First-principles data

a (001)-oriented ZnPt2PdMg2Sc2 surface (space group P-4m2) (terminated by PtZn over ScMg) was studied in r2SCAN, where its work function equals 4.13 eV.

Within r2SCAN, the 193Ir Mössbauer parameters of In3Ir2Sr2 (space group C2/m) is found to have an isomer shift against Ir metal (Ir) of 0.02 mm/s.

C14H13N5OZn (space group P-1) was studied in r2SCAN+rVV10, where its mean Bader charge (Zn) equals 1.36 e, its mean Bader charge (C) equals 0.18 e, its mean Bader charge (O) equals -1.27 e, its mean Bader charge (N) equals -0.68 e and its mean Bader charge (H) equals 0.06 e.

B-type yttrium sesquioxide (at T = 600 K) was studied in r2SCAN, where its lattice thermal conductivity equals 2.5 W/(m K), its isotopically pure lattice thermal conductivity equals 2.5 W/(m K), its lattice thermal conductivity in 100 nm grains equals 2.1 W/(m K), its lattice thermal diffusivity equals 0.87 mm²/s, its isochoric heat capacity equals 2.85 MJ/(m³ K) and its heat capacity weighted anharmonic linewidth percent of frequency equals 8.0.

Within r2SCAN, LaMg2Pd4Al (space group R-3m) is found to have a resistivity times mean free path along worst axis of 18.0 ×10⁻¹⁶ Ω m².

a (10-11)-oriented Zn2CaSb2 surface (space group P-3m1) was studied in r2SCAN, where its surface energy equals 0.35 J/m².

Mn2Fe3Al4 (space group P-3m1) was studied in PBEsol+DMFT, where its largest lasting moment of a d shell in the paramagnet equals 1.877 μB, its largest instantaneous moment of a d shell equals 2.521 μB and its mass enhancement of the quasiparticles equals 3.424.

a (010)-oriented VNa5O5 surface (space group Pbcm) (terminated by O over O and 3 Na, from the bulk band edges) was studied in r2SCAN, where its surface electron affinity equals 2.12 eV.

ZnEuB5O10 (space group P2_1/c) was studied in r2SCAN, where its site moments (Eu) equals 5.96 μB.

YZn4Ga2 (space group Cmmm) was studied in r2SCAN, where its elastic constant (C11) equals 147 GPa, its elastic constant (C12) equals 61.0 GPa, its elastic constant (C13) equals 51.9 GPa, its elastic constant (C22) equals 136 GPa, its elastic constant (C23) equals 61.0 GPa and its elastic constant (C33) equals 144 GPa.

Within r2SCAN, GaPdPr (space group Pnma) is found to have a unscreened plasma energy of free electrons of 3.18 eV, a least unscreened plasma energy over polarisations of 2.80 eV, a lowest plasmon of 12.79 eV, a plasmonic quality −ε1/ε2 at 633 nm of 0.36, a sunlight absorbed by an opaque piece of 39 % and a daylight through a 10 nm film of 34 %.

BiFe2Y5 (space group I4/mcm) was studied in r2SCAN, where its log moment slope with log volume equals 0.65 and its hydrostatic bulk modulus equals 53.1 GPa.

BiNS2Cl6 (space group Immm) was studied in r2SCAN+D4, where its hole mass (harmonic mean over directions) equals 1.658 m_e.

EuN2H6Br2 (space group C2/m) was studied in r2SCAN+rVV10, where its quadrupole coupling size (N) equals 3.51 MHz, its highest NQR line (N) equals 2.66 MHz, its field gradient Vzz (Br) equals -4.58 ×10²¹ V/m², its field gradient's asymmetry (Br) equals 0.39, its quadrupole coupling size (Br) equals 34.2 MHz and its highest NQR line (Br) equals 17.5 MHz.

Within r2SCAN+rVV10, C7H12N2O3 (space group P-1) is found to have a mean Bader basin volume (C) of 8.6 Å³, a mean Bader basin volume (H) of 5.3 Å³, a mean Bader basin volume (O) of 16.8 Å³ and a mean Bader basin volume (N) of 11.2 Å³.

Within PET-OMAD-S (machine-learned potential), InAl2P2Bi (space group Imm2) is found to have a lowest optical phonon at the zone centre (negative if imaginary) of 45.16 cm⁻¹.

Within r2SCAN + SOC, VTiSe2I2 (space group Imm2) is found to have a spin magnetisation of 0.22 T.

ReMoS3Se (space group P3m1) was studied in LDA, where its density of states within about 0.2 eV of the Fermi level equals 0.478 states/eV per atom.

MoBe4O7 (space group P6_3mc) was studied in r2SCAN, where its bulk modulus equals 208 GPa.

NbRuSr2O6 (space group I4/m) (at T = 600 K) was studied in r2SCAN, where its median free path (heat carriers) equals 1.8 nm, its median speed (heat carriers) equals 3.0 km/s and its median lifetime (heat carriers) equals 0.63 ps.

In2WTi5 (space group I4/mmm) was studied in r2SCAN, where its volume equals 17.7 Å³ per atom.

Within r2SCAN+U, Ta2Ti2Cu3O12 (space group C2/m) is found to have a mean Bader basin volume (Cu) of 9.3 Å³, a mean Bader basin volume (Ti) of 6.9 Å³, a mean Bader basin volume (Ta) of 8.9 Å³ and a mean Bader basin volume (O) of 12.1 Å³.

Within PBEsol, Cu4SSeTe2 (space group P3m1) (+1% biaxial strain in the (10-10) plane) is found to have a volume of 20.9 Å³ per atom.

Within r2SCAN, Sn2Zn2Eu (space group P4/nmm) is found to have a volume of 23.7 Å³ per atom.